{"formula": "BaO4", "sg": "C2/c, monoclinic", "xc": "PBEsol", "bulk modulus B0 [GPa]": 55}
{"formula": "Na2LiSi3B3", "sg": "P6_3/mcm, hexagonal", "xc": "r2SCAN", "bulk modulus B0 [GPa]": 71}